We ran DFT (LDA) on Ir4Pt2CoNiSi8 (No. 8) and found that its cell volume is 434.2 Å³ and its number of formula units Z is 2.
We ran rev-vdW-DF2 on tetragonal BiFeO3 and found that its cell volume (Z = 1) is 65.53 Å³.
We ran optB86b-vdW on LuMgNO (No. 123) and found that its cell volume (4 atoms) is 47.64 Å³ and its volume per atom is 11.91 Å³.
When Y4TeSe3 (No. 221) is calculated with r2SCAN+rVV10, the cell volume (8 atoms) is 200.5 Å³.
When TiZrC2 (No. 186) is calculated with DFT-PBEsol, the cell volume is 102.9 Å³, the number of formula units Z is 2 and the volume per atom is 12.86 Å³.
When Rh3Ir4 (No. 139) is calculated with DFT-r2SCAN, the cell volume (Z = 2) is 196.0 Å³ and the volume per atom is 14.00 Å³.
We ran TPSS on Cs2SnF6 (No. 164) and found that its cell volume (9 atoms) is 189.3 Å³.
When Rb3LaCl6 (No. 148) is calculated with r2SCAN+D3(BJ)-ATM, the cell volume (hexagonal axes, Z = 3) is 1120 Å³ and the volume per atom is 37.34 Å³.
When La2Se2S (R-3m) is calculated with HSE06+D3(BJ), the cell volume (hexagonal axes, Z = 3) is 449.0 Å³ and the volume per atom is 29.93 Å³.
We ran PBE+D3(BJ) on gray antimony (Sb) and found that its cell volume (hexagonal axes, 6 atoms) is 181.8 Å³.
We ran DFT-r2SCAN on FrBrF4 (No. 71) and found that its cell volume is 495.6 Å³ and its number of atoms in the cell is 24.
We ran PET-MAD-S 1.6 (machine-learned potential) on MoCuAl4 (No. 139) and found that its cell volume is 209.7 Å³ and its number of formula units Z is 2.
When Cu2ZnGeS2Se2 (No. 31) is calculated with DFT-r2SCAN, the cell volume (16 atoms) is 321.6 Å³.
When Ag3Zn (No. 221) is calculated with PET-OMat-S (machine-learned potential), the cell volume (4 atoms) is 68.19 Å³.
We ran DFT-HSE06 on YSc3O6 (Ia-3) and found that its cell volume (Z = 8) is 1006 Å³.
We ran DFT-r2SCAN on BaPt5 (No. 191) and found that its cell volume is 116.2 Å³ and its number of formula units Z is 1.